DFT results

scandium tantalum sulfide ScTa2S6 (P-31m)
functional: r2SCAN+rVV10
volume of the unit cell: 184.9 Å³
number of atoms in the cell: 9
volume per atom: 20.54 Å³